DFT results

According to GFN1-xTB (tight binding), rhombohedral Ga₄NPAs₂ in R3m, #160 has a unit-cell volume (hexagonal axes, Z = 3) of 499.9 Å³.
At the r2SCAN+U level, Bi2NiO6 in P-31m shows a unit-cell volume (Z = 1) of 113.0 Å³.